First-principles data

BaHfSe3 (space group #2) was studied in r2SCAN+rVV10, where its hole effective mass at 9° from the b axis equals 0.30 mₑ, its effective hole mass along a direction tilted 26° from the c axis equals 0.91 mₑ and its hole effective mass mh* at 16° from the (100) normal equals 2.3 mₑ.
RbTmSiSe4 (space group #11) was studied in r2SCAN+rVV10, where its hole effective mass along b equals 0.34 mₑ, its effective mass of holes in the a direction equals 5.0 mₑ and its out-of-plane hole effective mass (⊥ ab) equals 5.9 mₑ.
Within r2SCAN+U, BaCrF5 (space group P212121) is found to have a hole effective mass along b of 16 mₑ.
Sr6TeSe3S2 (space group #12) was studied in r2SCAN+rVV10, where its hole effective mass along b equals 0.30 mₑ, its effective hole mass along a direction tilted 2° from the c axis equals 0.91 mₑ and its hole effective mass mh* at 2° from the (100) normal equals 2.5 mₑ.
Within r²SCAN, Na2PbO2 (space group #60) is found to have an effective mass of holes in the a direction of 1.7 mₑ, an effective mass of holes in the c direction of 5.6 mₑ and a hole effective mass along b of 8.1 mₑ.
BaSrBiNbO6 (space group #16) was studied in r²SCAN, where its effective mass of holes in the a direction equals 0.66 mₑ, its hole effective mass along b equals 0.67 mₑ and its effective mass of holes in the c direction equals 0.77 mₑ.
Rb3Cd2NiF9 (space group #164) was studied in r2SCAN+U, where its hole eff. mass (ab plane) equals 2.3 mₑ and its effective mass of holes in the c direction equals 16 mₑ.
Within r2SCAN+U, InCr(BF4)F2 (space group P1) is found to have a hole mass 7° off the a-axis of 4.3 mₑ, a valence-band hole effective mass at an angle of 14° to the reciprocal axis c* of 8.2 mₑ and a hole effective mass at 18° from the b axis of 14 mₑ.
Within r2SCAN+U, Ba3Ti20O40 (space group #12) is found to have a hole effective mass mh* at 8° from the (100) normal of 38 mₑ.
MgS (space group #160) was studied in r²SCAN, where its hole eff. mass (ab plane) equals 3.5 mₑ and its effective mass of holes in the c direction equals 1.0 mₑ.
Within r2SCAN+rVV10, C16H6F10N2 (space group #2) is found to have a hole mass 14° off [01−1] of 1.7 mₑ, a hole mass 24° off [111] of 2.7 mₑ and a hole mass 17° off [1−10] of 6.9 mₑ.
Within r2SCAN+U, Li2FeAlO4 (space group #7) is found to have an effective hole mass along a direction tilted 4° from the c axis of 3.7 mₑ, a hole effective mass along b of 7.4 mₑ and a hole effective mass mh* at 4° from the (100) normal of 23 mₑ.
Within r2SCAN+rVV10, Rb2ReBr4F2 (space group #12) is found to have a hole mass 12° off the a-axis of 3.1 mₑ, a hole effective mass along b of 7.1 mₑ and a valence-band hole effective mass at an angle of 12° to the reciprocal axis c* of 9.9 mₑ.
Within r²SCAN, K2Pb(OH)6 (space group R-3) is found to have a hole eff. mass (ab plane) of 7.2 mₑ and an effective mass of holes in the c direction of 2.8 mₑ.
Within r2SCAN+U, tetragonal KMnF3 (space group #140) is found to have a hole eff. mass (ab plane) of 9.6 mₑ and an effective mass of holes in the c direction of 19 mₑ.
Within r2SCAN+rVV10, ordered TlI0.2Cl0.8 (space group #12) is found to have a hole effective mass along b of 0.47 mₑ, a hole mass 9° off [10−1] of 0.51 mₑ and a hole mass 10° off [101] of 0.56 mₑ.
In the lab, GeTe (R3m) shows a hole mass of 0.3 m_e (2e+20 carriers per cm³, density-of-states). GeTe (space group Pnma) was studied in r2SCAN+rVV10, where its effective mass of holes in the c direction equals 0.16 mₑ, its hole effective mass along b equals 0.21 mₑ and its effective mass of holes in the a direction equals 1.1 mₑ.
C22H30NiS4 (space group P-1) was studied in r2SCAN+rVV10, where its hole effective mass along b equals 2.6 mₑ.
Within r2SCAN+U, Bi4CoFe3O12 (space group #1) is found to have a hole effective mass at 8° from the b axis of 1.1 mₑ, a hole mass 9° off [1−11] of 1.6 mₑ and a hole mass 28° off [10−1] of 12 mₑ.
Within r2SCAN+rVV10, C7H11NO7 (space group #4) is found to have a hole effective mass along b of 8.5 mₑ and a hole mass 2° off the a-axis of 8.8 mₑ.
Within r²SCAN, Ba2(O2)F2 (space group #12) is found to have a hole effective mass along b of 4.3 mₑ and an effective mass of holes in the a direction of 7.9 mₑ.
Within r²SCAN, Cu2FeGeSe4 (space group #121) is found to have a hole eff. mass (ab plane) of 1.3 mₑ and an effective mass of holes in the c direction of 1.1 mₑ.
RbLi2(OH)3 (space group #11) was studied in r²SCAN, where its hole effective mass mh* at 12° from the (100) normal equals 3.8 mₑ, its effective hole mass along a direction tilted 12° from the c axis equals 8.1 mₑ and its hole effective mass along b equals 9.4 mₑ.
Within r²SCAN, GdY3S6 (space group #11) is found to have a hole mass 2° off [10−1] of 0.36 mₑ, a hole effective mass along b of 1.6 mₑ and a hole mass 3° off [101] of 2.1 mₑ.